crystal; symmetry; theory; cell volume (32 atoms) [Å³]; volume per atom [Å³]
Ti3Ge; I-4; r²SCAN; 535.7; 16.74